Simulation summary

With DFT (r2SCAN), we obtain for orthorhombic Ta5Pt (space group Cmmm) a unit-cell volume of 208.6 Å³ and a number of formula units Z of 2.
Calculations on kappa-phase Hf9W4Fe with DFT (r2SCAN) yield a unit-cell volume of 550.8 Å³, a number of formula units Z of 2 and a volume per atom of 19.67 Å³.
Calculations on orthorhombic PtCo3Al (space group Imm2) with optPBE-vdW yield a unit-cell volume (Z = 2) of 125.3 Å³.
With DFT (r2SCAN), we obtain for LaGaGe (space group Cc) a unit-cell volume of 280.9 Å³ and a number of formula units Z of 4.
With r2SCAN+rVV10, we obtain for monoclinic RbBiMgTe3 (space group P21/m) a unit-cell volume (12 atoms) of 455.2 Å³.
Calculations on orthorhombic Li4CuPBrCl (space group Imm2) with r2SCAN+D3(BJ) yield a unit-cell volume of 325.5 Å³, a number of atoms in the cell of 16 and a volume per atom of 20.34 Å³.
With r2SCAN+rVV10, we obtain for rhombohedral PtBi2Te (space group R-3m) a unit-cell volume (hexagonal axes) of 327.1 Å³ and a number of atoms in the cell of 12.
With PBE+D3(BJ), we obtain for rhombohedral Rb2Sn2O3 (space group R-3m) a unit-cell volume (hexagonal axes, 21 atoms) of 488.2 Å³.
Calculations on Cs5Fe3O6 (space group P212121) with r2SCAN+U yield a unit-cell volume of 1294 Å³ and a number of formula units Z of 4.
Calculations on YBCO-124 (Ba2YCu4O8) with DFT (PBE) yield a unit-cell volume of 415.2 Å³ and a number of atoms in the cell of 30.
With DFT (r2SCAN), we obtain for orthorhombic Th4CSe3 (space group Cmmm) a unit-cell volume of 396.6 Å³ and a number of atoms in the cell of 16.
With hybrid DFT (HSE06), we obtain for tetragonal RbRa2Nb3O10 (space group P4/mmm) a unit-cell volume (Z = 1) of 253.1 Å³.
With r2SCAN+D3(BJ)-ATM, we obtain for orthorhombic Ac2Lu2TeS5 (space group Amm2) a unit-cell volume (20 atoms) of 522.4 Å³.
With DFT (r2SCAN), we obtain for hexagonal SnTe (space group P63/mmc) a unit-cell volume of 131.8 Å³, a number of formula units Z of 2 and a volume per atom of 32.96 Å³.
Calculations on rhombohedral Au2CuSn4 (space group R-3m) with PET-OMAD-S (machine-learned potential) yield a unit-cell volume (hexagonal axes) of 466.4 Å³ and a number of atoms in the cell of 21.
Calculations on Li (space group Im-3m) with DFT (PBEsol) yield a unit-cell volume of 40.60 Å³ and a number of atoms in the cell of 2.
Calculations on hexagonal InAl2C (space group P63/mmc) with OFR2 yield a unit-cell volume (Z = 2) of 117.8 Å³ and a volume per atom of 14.72 Å³.
Calculations on orthorhombic MnRuCo2Ni4 (space group Pmm2) with DFT (PBEsol) yield a unit-cell volume (Z = 1) of 87.10 Å³.
Calculations on Na2CuP (space group Cmcm) with r2SCAN+rVV10 yield a unit-cell volume (16 atoms) of 305.9 Å³.
With vdW-DF2, we obtain for orthorhombic TaMo6Cr (space group Cmmm) a unit-cell volume of 265.5 Å³ and a number of atoms in the cell of 16.
With MACE-MPA-0 (machine-learned potential), we obtain for monoclinic LaBr2I (space group P21/m) a unit-cell volume of 280.1 Å³ and a number of atoms in the cell of 8.
With hybrid DFT (HSE06), we obtain for triclinic AuSc18Ga5O36 (space group P-1) a unit-cell volume (Z = 1) of 689.4 Å³.
With PET-OMat-S (machine-learned potential), we obtain for rhombohedral ZrVWC2 (space group R3m) a unit-cell volume (hexagonal axes, 15 atoms) of 184.4 Å³.
Calculations on hexagonal close-packed W with MACE-MPA-0 (machine-learned potential) yield a unit-cell volume of 33.25 Å³ and a number of atoms in the cell of 2.